compound  symmetry  theory  volume of the conventional unit cell [Å³]  number of atoms in the cell  volume per atom [Å³]
GaAlAs₂  No. 156  r2SCAN meta-GGA  91.32  4  22.83